At the DFT-r2SCAN level, Zr4B6S [P63/mmc] shows a ρ(300 K) for 8 nm × 8 nm wire from r2SCAN of 26.6 micro-ohm cm.
At the DFT-r2SCAN level, Sn4Sb3 [R-3m] shows a ρ(300 K) for 8 nm × 8 nm wire from r2SCAN of 31.5 micro-ohm cm.
According to DFT-r2SCAN, NbHf3C2N2 [R-3m] has a ρ(300 K) for 8 nm × 8 nm wire from r2SCAN of 30.5 micro-ohm cm.
According to DFT-r2SCAN, GaDySb2 [C2221] has a ρ(300 K) for 8 nm × 8 nm wire from r2SCAN of 53.1 micro-ohm cm.